When Pd3 Se2 Tl2 (space group R-3m) is calculated with r²SCAN, the interband ε2 (3 eV) is 11 and the interband ε2 (5 eV) is 5.6.
We ran r²SCAN on Hf1 Pt4 Sc3 (space group Pmmm) and found that its interband ε2 (0.5 eV) is 54, its interband ε2 (0.75 eV) is 17, its interband ε2 (1 eV) is 11, its interband ε2 (1.25 eV) is 9.9, its interband ε2 (1.5 eV) is 8.0 and its interband ε2 (2 eV) is 6.6.
When Nb5Rh6Ga (space group Immm) is calculated with r²SCAN, the interband ε2 (0.5 eV) is 67, the interband ε2 (0.75 eV) is 63, the interband ε2 (1 eV) is 60, the interband ε2 (1.25 eV) is 54, the interband ε2 (1.5 eV) is 44 and the interband ε2 (2 eV) is 29.
We ran r²SCAN on Fe4 Ga1 Nb1 (space group F-43m) and found that its interband ε2 (3 eV) is 19 and its interband ε2 (5 eV) is 9.9.
We ran r²SCAN on Eu1 Fe2 P2 (space group I4/mmm) and found that its interband ε2 (3 eV) is 9.6 and its interband ε2 (5 eV) is 8.9.
When Mn2 Ti1 V6 (space group C2/m) is calculated with r²SCAN, the interband ε2 (3 eV) is 26 and the interband ε2 (5 eV) is 9.3.
We ran r²SCAN on Ge2 Ir1 La1 Pt1 (space group P4/nmm) and found that its interband ε2 (3 eV) is 11 and its interband ε2 (5 eV) is 9.7.
When Ca8 Mg1 Rh2 (space group C2/m) is calculated with r²SCAN, the interband ε2 (0.5 eV) is 80, the interband ε2 (0.75 eV) is 37, the interband ε2 (1 eV) is 30, the interband ε2 (1.25 eV) is 20, the interband ε2 (1.5 eV) is 13 and the interband ε2 (2 eV) is 9.5.
When Ge4 Pt3 Ru1 Sr2 (space group P-4m2) is calculated with r²SCAN, the interband ε2 (0.5 eV) is 39, the interband ε2 (0.75 eV) is 48, the interband ε2 (1 eV) is 36, the interband ε2 (1.25 eV) is 29, the interband ε2 (1.5 eV) is 26 and the interband ε2 (2 eV) is 19.
When Ca6 O2 Sb3 (space group I4/mmm) is calculated with r2SCAN+rVV10, the interband ε2 (3 eV) is 3.3 and the interband ε2 (5 eV) is 11.
We ran r²SCAN on C1 Mg1 Mn1 Ru2 (space group P4/mmm) and found that its interband ε2 (0.5 eV) is 67, its interband ε2 (0.75 eV) is 47, its interband ε2 (1 eV) is 28, its interband ε2 (1.25 eV) is 27, its interband ε2 (1.5 eV) is 24 and its interband ε2 (2 eV) is 17.
When Y3 Zn1 (space group Immm) is calculated with r²SCAN, the interband ε2 (0.5 eV) is 59, the interband ε2 (0.75 eV) is 47, the interband ε2 (1 eV) is 32, the interband ε2 (1.25 eV) is 19, the interband ε2 (1.5 eV) is 16 and the interband ε2 (2 eV) is 16.
When Ce1 Pd1 Se3 Tl1 (space group P2_1/m) is calculated with r2SCAN+rVV10, the interband ε2 (0.5 eV) is 5.2, the interband ε2 (0.75 eV) is 7.1, the interband ε2 (1 eV) is 6.5, the interband ε2 (1.25 eV) is 6.7, the interband ε2 (1.5 eV) is 7.5 and the interband ε2 (2 eV) is 7.4.
When Er3 Ga8 Rh3 (space group Immm) is calculated with r²SCAN, the interband ε2 (0.5 eV) is 56, the interband ε2 (0.75 eV) is 44, the interband ε2 (1 eV) is 36, the interband ε2 (1.25 eV) is 26, the interband ε2 (1.5 eV) is 21 and the interband ε2 (2 eV) is 22.
We ran r²SCAN on B7 Mn1 Ta3 (space group Cmcm) and found that its interband ε2 (3 eV) is 14 and its interband ε2 (5 eV) is 9.3.
When Pd2 Sc1 Zn1 (space group Fm-3m) is calculated with r²SCAN, the interband ε2 (3 eV) is 9.8 and the interband ε2 (5 eV) is 10.